First-principles data

compound; symmetry; functional; phonon entropy at 50 K [J/(mol K)]; phonon entropy at 100 K [J/(mol K)]; phonon entropy at 200 K [J/(mol K)]; phonon entropy at 298 K [J/(mol K)]; phonon entropy at 600 K [J/(mol K)]; phonon entropy at 1000 K [J/(mol K)]
K6MnTe4; P6_3mc, #186; r2SCAN+rVV10; 98; 232; 404; 509; 700; 839